| crystal | symmetry | case | functional | result |
|---|---|---|---|---|
| NbW2Si6 | Fmmm, #69 | - | PET-OMAD-S (machine-learned potential) | softest optical mode frequency at q = 0 (negative if unstable) 134.9 cm⁻¹ |
| Au4CaGe | Pmma, #51 | - | DFT-r2SCAN | CIELAB lightness L* 80; CIE 1976 a* coordinate -2; color parameter b* 2; chroma C* 2 |
| TiCa2SiO6 | Fm-3m, #225 | p-type transport | r2SCAN + SOC | Seebeck coefficient S at T = 900 K and doping concentration 1e+18 cm⁻³ 834 μV/K; Seebeck coefficient S at T = 900 K and doping concentration 1e+19 cm⁻³ 636 μV/K; Seebeck coefficient S at T = 900 K and doping concentration 1e+20 cm⁻³ 438 μV/K; Seebeck coefficient S at T = 900 K and doping concentration 1e+21 cm⁻³ 243 μV/K |
| Al2Fe5Cr | I4/mmm, #139 | - | DFT-r2SCAN | magnetization 1.12 T; P(EF) -6 % |